DFT results

Task: estimate the PBEsol+DMFT result for Al5IrTi4 (space group P4/mmm).
Answer: coefficient of the T-linear term in the electronic heat capacity 28.50 mJ/(mol K²)

Task: estimate the r2SCAN result for Cu5Sn4 in which silver replaces 2 of 15 copper atoms.
Answer: volume change relative to the constituent elements -4.82 %, energy of formation ΔEf -0.0113 eV/atom and signed distance to the convex hull of competing phases (negative if stable) 0.035 eV/atom

Task: estimate the r2SCAN result for SrNiPt2Ga4 (space group R-3m).
Answer: distance to the convex hull 107 meV per atom, E_coh per atom 4.28 eV atom⁻¹, Fermi-level density of states 0.31 per eV per atom, Sommerfeld constant without mass enhancement 5.84 mJ/(mol K²), crystal density 9.44 g cm⁻³ and formation energy with SOC -0.622 eV atom⁻¹

Task: estimate the r2SCAN result for Pt2PdHf (space group P4/mmm).
Answer: distance to the convex hull 0.0 meV per atom, E_coh per atom 6.53 eV atom⁻¹, Fermi-level density of states 0.08 per eV per atom, Sommerfeld constant without mass enhancement 0.80 mJ/(mol K²), crystal density 17.55 g cm⁻³ and formation energy with SOC -1.060 eV atom⁻¹

Q: What does r2SCAN give for Zn5Pd2Ir (space group I4/mmm)?
A: The distance to the convex hull is 42 meV per atom, the E_coh per atom is 3.23 eV atom⁻¹, the Fermi-level density of states is 0.25 per eV per atom, the Sommerfeld constant without mass enhancement is 4.64 mJ/(mol K²), the crystal density is 11 g cm⁻³ and the formation energy with SOC is -0.387 eV atom⁻¹.

Q: What does r2SCAN give for Sn2In6Co (space group P-62m)?
A: The E_coh per atom is 2.78 eV atom⁻¹, the Fermi-level density of states is 0.39 per eV per atom, the Sommerfeld constant without mass enhancement is 8.37 mJ/(mol K²), the crystal density is 7.61 g cm⁻³ and the formation energy with SOC is 0.072 eV atom⁻¹.

Q: What does r2SCAN give for MoTi2Mg (space group P4/mmm)?
A: The distance to the convex hull is 49 meV per atom, the E_coh per atom is 4.19 eV atom⁻¹, the Fermi-level density of states is 0.88 per eV per atom, the Sommerfeld constant without mass enhancement is 8.28 mJ/(mol K²) and the crystal density is 5.06 g cm⁻³.

Task: estimate the PBEsol+DMFT result for Nb2Pt (space group I4/mcm).
Answer: coefficient of the T-linear term in the electronic heat capacity 7.542 mJ/(mol K²)